| Formula | Symmetry | Case | Functional | Remark | Result |
|---|---|---|---|---|---|
| ScTi(BO<sub>3</sub>)<sub>2</sub> | P2<sub>1</sub>/c, No. 14 | temperature: 300, grain: 20 | Boltzmann equation in r²SCAN | without scattering by spins | r2SCAN BTE lattice thermal conductivity at room temperature, averaged over x, y and z 15.43 W/(m K); κ<sub>lat</sub> along the lowest-conductivity axis (T = 300 K, BTE, r²SCAN) 14.09 W/(m K); ratio of maximum to minimum directional lattice thermal conductivity at room temperature from the Boltzmann transport equation with the r2SCAN functional 1.15; mean phonon thermal conductivity κ<sub>ph</sub> at room temperature and 20 nm grain size calculated with the r2SCAN functional 6.7 W/(m K) |
| ScAlO<sub>3</sub> | R3m, No. 160 | temperature: 300, grain: 1 | Boltzmann equation in r²SCAN | - | r2SCAN BTE lattice thermal conductivity at room temperature, averaged over x, y and z 21.16 W/(m K); κ<sub>lat</sub> along the lowest-conductivity axis (T = 300 K, BTE, r²SCAN) 18.55 W/(m K); ratio of maximum to minimum directional lattice thermal conductivity at room temperature from the Boltzmann transport equation with the r2SCAN functional 1.21; average phonon broadening relative to mode frequency at room temperature from the BTE with the r2SCAN functional 1.50 %; off-diagonal fraction κ<sub>OD</sub>/κ<sub>L</sub> at room temperature (BTE, r2SCAN) 1.00 %; orientationally averaged lattice thermal conductivity κ<sub>lat</sub> for 1 nm grains at room temperature from the Boltzmann transport equation with r2SCAN 1.64 W/(m K) |
| GaAl4Sb5 | R3m | temperature: 300 | Boltzmann equation in r²SCAN+rVV10 | - | r2SCAN BTE lattice thermal conductivity at room temperature, averaged over x, y and z 37.68 W/(m K); κ<sub>lat</sub> along the lowest-conductivity axis (T = 300 K, r2SCAN+rVV10) 29.06 W/(m K); r2SCAN+rVV10 anisotropy ratio (max/min) of the lattice thermal conductivity at room temperature 1.44; mode-averaged phonon linewidth normalized by frequency at room temperature in r2SCAN with van der Waals corrections 0.3 %; off-diagonal fraction κ<sub>OD</sub>/κ<sub>L</sub> at room temperature (BTE, r2SCAN) 0.28 % |
| Mg<sub>3</sub>ZnPo<sub>4</sub> | P-43m, No. 215 | temperature: 300 | Boltzmann equation in r²SCAN+rVV10 | - | r2SCAN BTE lattice thermal conductivity at room temperature, averaged over x, y and z 5.14 W/(m K); κ<sub>lat</sub> along the lowest-conductivity axis (T = 300 K, BTE, r²SCAN) 5.14 W/(m K); ratio of maximum to minimum directional lattice thermal conductivity at room temperature from the Boltzmann transport equation with the r2SCAN functional 1.00; mode-averaged phonon linewidth normalized by frequency at room temperature in r2SCAN with van der Waals corrections 1.6 %; off-diagonal fraction κ<sub>OD</sub>/κ<sub>L</sub> at room temperature (BTE, r2SCAN) 1.73 % |
| BSeCl | P63mc | temperature: 300, grain: 20 | Boltzmann equation in r²SCAN+rVV10 | - | r2SCAN BTE lattice thermal conductivity at room temperature, averaged over x, y and z 17.87 W/(m K); κ<sub>lat</sub> along the lowest-conductivity axis (T = 300 K, BTE, r²SCAN) 1.61 W/(m K); ratio of maximum to minimum directional lattice thermal conductivity at room temperature from the Boltzmann transport equation with the r2SCAN functional 16.19; average phonon broadening relative to mode frequency at room temperature from the BTE with the r2SCAN functional 0.88 %; off-diagonal fraction κ<sub>OD</sub>/κ<sub>L</sub> at room temperature (BTE, r2SCAN) 0.25 %; orientationally averaged lattice thermal conductivity κ<sub>lat</sub> for 20 nm grains at room temperature from the Boltzmann transport equation with r2SCAN 6.19 W/(m K) |